First-principles data

r2SCAN+rVV10 gives BiAuO3 (bismuth gold oxide) (#62) a maximum phonon frequency of 655 cm⁻¹, a highest zone-center longitudinal optical phonon frequency of 655 cm⁻¹, an average phonon frequency of 302 cm⁻¹, a θD (from mean phonon frequency) of 580 K, a width of the widest forbidden frequency range between phonon bands of 27 cm⁻¹ and a zero-point energy of 56.2 meV atom⁻¹.